{"formula": "Sr7PtGa16Te16Se16", "sg": "P2, monoclinic", "xc": "HSEsol", "calculated band gap [eV]": 1.71}